[HSE06] LaI₂F (P6₃/mmc): calculated band-gap energy = 3.70 eV
[r2SCAN with spin–orbit coupling] InGaS₂ (I4/mcm), hole carriers (remark: The undoped crystal's own electrons and holes change the coefficient by 10 μV/K or more up to 10²⁰ per cm³ at 300 K, up to 10²⁰ at 600 K and up to 10²⁰ at 900 K, and the second set's often at heavier doping and lower temperature too. Those values, of which some even have their sign reversed, hang on the overlap, and on giving electrons and holes the same relaxation time. r2SCAN can close a real gap. HSE06 gives these bands no gap): thermopower S with 1e+18 carriers/cm³ at 600 K = 1 μV/K, thermopower S with 1e+19 carriers/cm³ at 600 K = 9 μV/K, thermopower S with 1e+20 carriers/cm³ at 600 K = 70 μV/K, thermopower S with 1e+21 carriers/cm³ at 600 K = 84 μV/K
[Stillinger-Weber (force field)] ZnCd₄Se₂Te₃ (Cm): volume per atom = 30.2 A^3/atom
[r2SCAN] Bi₂Ti₂O₇ (Ima2): volume per atom = 13.0 A^3/atom